Calculated properties

* Y2TaPt4Ga3 (P-4m2): r2SCAN total spin moment (SOC included) 0.00 μB per formula unit